Simulation summary

r2SCAN run on Ni4Zn9 (I-43m) finished: mean Bader basin volume (Ni) = 11.7 Å³, mean Bader basin volume (Zn) = 13.3 Å³
r2SCAN+rVV10 run on C9H10N4O2 (P-1, no. 2) finished: elastic constant (C45) = 3.4 GPa, elastic constant (C46) = -0.9 GPa, elastic constant (C56) = -2.6 GPa
PBEsol run on tantalum tungsten vanadium phosphide TaWV2P4 (Fmm2, no. 42) finished: volume = 13.9 Å³ per atom
r2SCAN run on scandium indium iridium oxide Sc2InIrO8 (Cmmm, no. 65) finished: energy of formation = -2.14 eV per atom
r2SCAN+U and HSE06 run on hausmannite (Mn3O4) finished: static permittivity = 10.9
r2SCAN+rVV10 with HSE06 band edges run on SrTiO3(110) [Pm-3m] grown on GdScO3(100) [Pnma] (remark: 4f levels left out) finished: valence offset (film less substrate) = 0.212 eV, conduction offset (film less substrate) = -2.74 eV
PBEsol run on WRu6Si5 (Cmmm) (remark: without LO-TO splitting) finished: top optical phonon = 417 cm⁻¹
r2SCAN+rVV10 run on calcium gold antimonide Ca3AuSb2 (Pnma, no. 62) finished: states at the Fermi level = 0.29 per eV per atom
BLYP run on MgAg2SiSSe3 (Cm) (remark: doubtful) finished: hole mass (harmonic mean over directions) = 0.837 m_e
r2SCAN+U run on Ca2V(HPO4)2(PO4)·H2O (C2/c, no. 15) finished: hole mass (along [101]) = 5.2 m_e
r2SCAN+SOC run on YAg2SbS4 (P2/m, no. 10) (remark: The undoped crystal's own electrons and holes change the coefficient by 10 μV/K or more up to 10¹⁸ per cm³ at 600 K and up to 10¹⁹ at 900 K, and the second set's often at heavier doping and lower temperature too. Those values hang on the gap, and on giving electrons and holes the same relaxation time. r2SCAN usually makes a gap too narrow. HSE06 gives these bands a gap of 0.79 eV) finished: undoped Seebeck coefficient with scattering by density of states (300 K) = 139 μV/K, undoped Seebeck coefficient with scattering by density of states (600 K) = 28 μV/K, undoped Seebeck coefficient with scattering by density of states (900 K) = -29 μV/K
LDA (VWN) run on FePt2Ni (P4/mmm), +1.5% biaxial strain in the (001) plane finished: density of states within about 0.2 eV of the Fermi level = 0.972 states/eV per atom, mean Fermi velocity = 2.956 10⁵ m/s, spin polarisation near the Fermi level = -56.58 %, largest spin moment on one atom = 3.122 μB
r2SCAN+U run on potassium aluminum vanadium fluoride KAlVF6 (Imma, no. 74) finished: net moment = 0.00 μB per atom
r2SCAN run on CaSnO3 (Cmcm) finished: highest polar longitudinal frequency = 725 cm-1
r2SCAN run on TiPd5Au2 intermetallic (I4/mmm, no. 139) finished: states at Fermi level with spin-orbit coupling = 0.43 per eV per atom
r2SCAN+rVV10 run on rubidium sodium silver phosphide RbNaAgP (P2_1/m, no. 11) finished: mean electron mass = 0.29 electron masses